Calculated properties

[r2SCAN meta-GGA] matlockite-type SrBrF (space group P4/nmm), at 600 K: phonon frequency below which 50% of the heat is carried for a grain size of 100 nm = 72 cm-1, phonon frequency below which 90% of the heat is carried for a grain size of 100 nm = 168 cm-1
[r2SCAN meta-GGA] SrCaMo2O8 (space group I-4m2): electron mass m* in the basal (ab) plane = 1.4 mₑ, electron effective mass along the c axis = 1.2 mₑ
[r2SCAN meta-GGA] orthorhombic yttrium rhodium silicide Y3Rh3Si2 (space group Pnma, no. 62): intraband plasma frequency = 1.72 eV, root-mean-square Fermi velocity = 2.07 ×10⁵ m/s, figure of merit ρ_0λ = 37.0 ×10⁻¹⁶ Ω m², lowest plasma frequency ω_p = 1.35 eV, maximum Drude plasma frequency = 2.09 eV, ρ_0λ along the best axis = 26.9 ×10⁻¹⁶ Ω m²
[HSE06 hybrid DFT] β-Ga2O3, H_i–Sn_Ga pair: μ_spin(q = +2) = 0 Bohr magnetons, μ_spin(q = 0) = 0 Bohr magnetons
[DFT (PBEsol)] orthorhombic iron boride FeB2 (space group Pnma, no. 62), at 10 GPa (remark: without LO-TO splitting): highest phonon wavenumber at q = 0 (without LO–TO splitting) = 973 cm-1
[r²SCAN+rVV10] Sb1.917Cr0.083S3 (space group Pnma), random alloy: average volume per atom = 24.4 Å3/atom
[r²SCAN+U+rVV10] monoclinic potassium thallium manganese chloride K2Tl2MnCl6 (space group C2/m, no. 12): hole effective mass along [010] = 2.7 mₑ, hole mass 16° off the ab-plane normal = 3.0 mₑ, hole effective mass at 16° from the a axis = 17 mₑ
[r²SCAN+rVV10] P6/mmm ZrB2(10-11) on P-4m2 InGaP2(112) [zincblende (110)]: shortest nearest-neighbour distance across the interface = 1.95 Å, interface dipole = -0.319 eV
[r2SCAN meta-GGA] orthorhombic intermetallic V11Ga (space group Immm, no. 71): elastic constant C11 = 181 GPa, elastic constant C12 = 127 GPa, elastic constant C13 = 120 GPa, elastic constant C22 = 223 GPa, elastic constant C23 = 99.1 GPa, elastic constant C33 = 207 GPa
[r2SCAN meta-GGA] delafossite CuInO2 (space group R-3m, no. 166): specific heat at constant volume at 298 K = 0.380 J g⁻¹ K⁻¹
[r²SCAN with HSE06 band edges] rhombohedral beryllium sulfide BeS (space group R3m, no. 160), point defect Be_i, in the growth that favours it most (remark: further charges may be stable): formation energy at the VBM for charge state +2 = -1.79 eV, formation energy at the VBM for charge state +1 = 1.36 eV, formation energy at the VBM for charge state 0 = 4.81 eV
[r²SCAN+rVV10] orthorhombic intermetallic AuGa(210) surface (space group Pnma, no. 62): work function φ = 4.72 eV
[r²SCAN+U] MnCrTiO6 (space group P42nm): site-resolved magnetic moment (Mn) = 2.65 Bohr magnetons, site-resolved magnetic moment (Cr) = 1.78 Bohr magnetons, site-resolved magnetic moment (Ti) = 0.06 Bohr magnetons
[r2SCAN meta-GGA] orthorhombic intermetallic SrRh2Al8 (space group Pbam, no. 55): mean Bader charge on strontium atoms = 1.23 e, mean Bader charge on rhodium atoms = -4.67 e, mean Bader charge on aluminum atoms = 1.01 e
[Boltzmann equation in r²SCAN] monoclinic In3AsTe3 (space group Cm, no. 8) (remark: without scattering by electrons): max-to-min anisotropy ratio of the phonon thermal conductivity at room temperature from r²SCAN BTE calculations = 2.10, lowest principal lattice thermal conductivity at room temperature from the phonon Boltzmann equation with r2SCAN force constants = 1.66 W/(m·K), Tr(κ_L)/3 (r2SCAN, T = 300 K) = 2.4 W/(m·K)
[r2SCAN meta-GGA] cubic barium rhenium oxide Ba4Re6O19 (space group I23, no. 197): L* value = 50, CIELAB a* (+ red, − green) = 5, b* = 23, C* = 23
[r2SCAN meta-GGA] orthorhombic intermetallic Hf5CrRu4 (space group Pmma, no. 51): Hf 5d projected DOS at the Fermi level (states/eV per Hf atom) = 0.19, Cr 3d projected DOS at the Fermi level (states/eV per Cr atom) = 0.64, Ru 4d projected DOS at the Fermi level (states/eV per Ru atom) = 0.14
[mBEEF] tetragonal UGeSe (space group I4/mmm, no. 139), +1% uniaxial strain along [001]: theoretical E_g = 0.00 eV
[DFT (PBEsol)] orthorhombic iridium fluoride IrF4 (space group Fdd2, no. 43), at 2.5 GPa: magnetic moment per atom = 0.20 Bohr magnetons per atom
[PET-OMAD-S (machine-learned potential)] tetragonal cesium potassium magnesium selenide CsKMgSe2 (space group I-4m2, no. 119): lowest optical phonon frequency at Γ (imaginary shown as negative) = 20.31 cm-1
[r²SCAN+rVV10] 1L-HfSe2/TaN(100): unrelaxed work of separation W_sep = 1.47 J m⁻², vertical separation d_z at the interface = 2.69 Å, contact work function = 3.13 eV, shift of the vacuum level caused by the 2D overlayer = 1.64 eV
[r²SCAN+rVV10] monoclinic rhenium bromide ReBr4 (space group C2/m, no. 12): electron m* (∥ b) = 2.6 mₑ, m_e* at 13° from c = 3.2 mₑ, electron effective mass m* along a direction tilted 13° from the reciprocal axis a* = 4.3 mₑ
[r2SCAN meta-GGA] HoPd2Ge2 (space group I4/mmm): formation energy from the elements = -0.82 eV per atom
[r2SCAN meta-GGA] orthorhombic intermetallic ZrCo2Sn2 (space group Pmmn, no. 59): electric field gradient (EFG) V_zz at zirconium nuclei = -6.00 ×10²¹ V/m², asymmetry parameter of the electric field gradient at Zr = 0.89, absolute value of the nuclear quadrupole coupling constant of zirconium = 25.6 MHz, frequency of the uppermost Zr NQR line = 6.88 MHz